DFT results

| crystal | symmetry | theory | electron effective mass m* [m0] |
|---|---|---|---|
| tetragonal ordered PbMo₀.₅W₀.₅O₄ | #82 | LDA | 0.99 |